## Mn₄FeRu in Cmmm, No. 65
r²SCAN results
cell volume (12 atoms): 161.2 Å³
volume per atom: 13.43 Å³

## Tl₃AsSeS₂ in Cm, No. 8
PBE results
unit cell volume: 423.7 Å³
number of formula units Z: 2

## Fe3C-type Pd₃Si
r²SCANh results
unit cell volume: 230.6 Å³
number of formula units Z: 4

## PtAl in P3m1, No. 156
OFR2 results
cell volume (6 atoms): 90.09 Å³

## Ca₂PdIn in P4/mmm, No. 123
r²SCAN-L results
unit cell volume: 99.83 Å³
number of atoms in the cell: 4
volume per atom: 24.96 Å³

## carborundum (SiC) in P4₂/mnm, No. 136
PBEsol results
unit cell volume (8 atoms): 86.88 Å³

## CsCa₃Nb₄O₁₃ in Pmc2₁, No. 26
r²SCAN results
volume of the conventional unit cell (42 atoms): 586.3 Å³

## Fe₂CoPd in P2/m, No. 10
PBE results
conventional cell volume: 50.77 Å³
number of atoms in the cell: 4

## RbCoF₆ in R3̄m, No. 166
PBEsol results
unit-cell volume (hexagonal axes): 366.5 Å³
number of atoms in the cell: 24

## Ba3Bi2TeO9 in P-3c1
r²SCAN results
cell volume V: 495.3 Å³
number of atoms in the cell: 30

## alpha-cristobalite silicon dioxide in P4₁2₁2, No. 92
BKS (force field) results
unit-cell volume: 158.1 Å³
number of atoms in the cell: 12
volume per atom: 13.18 Å³

## Ba₃Lu₂Se₆ in I4/mmm, No. 139
LDA results
cell volume V (22 atoms): 678.9 Å³

## UHSe in P6̄m2, No. 187
r²SCAN results
unit cell volume: 54.57 Å³
number of formula units Z: 1

## TaNb₃Au₈ in Immm, No. 71
SevenNet-0 (machine-learned potential) results
unit cell volume: 425.3 Å³
number of formula units Z: 2

## KLi₃O₂ in Pn3̄m, No. 224
PBEsol results
unit cell volume: 154.4 Å³
number of formula units Z: 2
volume per atom: 12.87 Å³

## RhRu₆Pt in P6̄m2, No. 187
PBEsol results
volume of the conventional unit cell (8 atoms): 108.3 Å³

## CrCl3 in P63/mcm
r²SCAN+U results
volume of the unit cell: 204.4 Å³
number of atoms in the cell: 8
volume per atom: 25.55 Å³

## CsLiHfF₆ in P312, No. 149
HSE06 results
unit-cell volume (9 atoms): 171.5 Å³

## Y₄Ir₂CuBr₂ in I4/mmm, No. 139
PBE results
unit cell volume: 437.9 Å³
number of atoms in the cell: 18

## Cd₂ZnSe₂S in Imm2, No. 44
r²SCAN results
unit cell volume: 304.7 Å³
number of atoms in the cell: 12

## InAl₄Sb₅ in R3m, No. 160
r²SCAN+rVV10 results
unit cell volume (hexagonal axes): 910.5 Å³
number of formula units Z: 3

## Y₂HfZn₃ in C2/m, No. 12
r²SCAN results
unit-cell volume (Z = 2): 249.5 Å³

## Zr₂₇AsTe₂₆ in P6̄m2, No. 187
r²SCAN results
unit-cell volume (54 atoms): 1302 Å³

## SrAgAuAl₃ in P6₃/mmc, No. 194
HSE12 results
volume of the unit cell (12 atoms): 240.9 Å³
volume per atom: 20.07 Å³

## NdCo₅P₃ in Pnma, No. 62
r²SCAN results
cell volume (Z = 4): 448.9 Å³

## Pb₃Si₅ in Pmm2, No. 25
r²SCAN results
volume of the conventional unit cell: 214.8 Å³
number of formula units Z: 1

## Sc2CCl2 in R-3m
rev-vdW-DF2 results
volume of the conventional unit cell (hexagonal axes, 15 atoms): 268.8 Å³

## Fe5Zn3 in Pmm2
r²SCAN results
unit cell volume: 100.2 Å³
number of formula units Z: 1

## hydrophilite (calcium dichloride)
PBE results
unit-cell volume (Z = 2): 174.4 Å³

## CaTm12H4O11F12 in P3m1
r²SCAN results
conventional cell volume: 495.6 Å³
number of formula units Z: 1

## CoBr2 in P-3m1
rev-vdW-DF2 results
volume of the unit cell (Z = 1): 71.13 Å³

## SrBiSbSnO₆ in R3, No. 146
PBEsol results
cell volume (hexagonal axes, 30 atoms): 464.7 Å³